DFT results

r²SCAN run on Ba₂O₇P₂ [Pnma], at a temperature of 600 K finished: upper cut-off frequency enclosing 50% of the integrated spectral thermal conductivity κ(ω) = 45 1/cm, upper cut-off frequency enclosing 90% of the integrated spectral thermal conductivity κ(ω) = 163 1/cm
perturbation theory (r2SCAN) run on cubic AlP finished: electronic relative permittivity εel provided to AMSET = 7.3
r2SCAN+rVV10 shifted to the HSE06 gap run on I₃P [P-31m] finished: calculated blueshift of the absorption onset from the bandgap = 0.06 eV, E_onset (direct absorption, α = 10/μm) = 2.37 eV, coefficient of direct absorption for 589 nm light = 0.00 per μm, theoretical maximum power conversion efficiency of a 0.5 μm thick solar cell from direct absorption = 15.4 %
PET-MAD-S 1.6 (machine-learned potential) run on Bi₂Se₂SnTe₂ [Imm2] finished: V/N = 33 A^3/atom
HSE run on OSeTe [P2₁/m], (100) surface, terminated by Se over O, from the bulk band edges finished: surface electron affinity (EA) = 4.1 eV
r2SCAN+U run on FeGaIrO₆ [P-31c] finished: conduction-band density-of-states effective mass = 1.1 m_0, Nc at 300 K = 2.9e+19 cm^-3, energy difference from the first conduction band to the next with the same spin = 0.11 eV, effective mass of holes = 2.6 m_0, effective hole mass for density of states calculations = 4.0 m_0, VB effective density of states at 300 K = 2e+20 cm^-3
DFT-LDA run on IrLaZn [P-6m2] finished: formation energy = -0.5 eV/atom
r2SCAN+U run on H₆K₂MnO₆ [R-3] finished: conduction-band density-of-states effective mass = 6.2 m_0, Nc at 300 K = 3.9e+20 cm^-3, energy difference from the first conduction band to the next with the same spin = 0.05 eV, effective mass of holes = 25 m_0, effective hole mass for density of states calculations = 26 m_0, VB effective density of states at 300 K = 3.3e+21 cm^-3
r²SCAN run on As₇Fe₆GeMn₂ [Pm] finished: formation energy = -0.1 eV/atom
r2SCAN+rVV10 shifted to the HSE06 gap run on I₁₂NiTb₇ [R-3] finished: refractive index at 589 nm (E ⊥ c) = 2.32, refractive index for 589 nm light polarised parallel to the c-axis = 2.12
r²SCAN run on YZr₂ [Cmcm] finished: closest Zr–Zr contact distance = 3.16 Å, Y–Zr nearest-neighbor distance = 3.29 Å
r²SCAN run on Nb5WBi2 [P4mm] finished: shear modulus G = 22 GPa, Young's modulus E = 59 GPa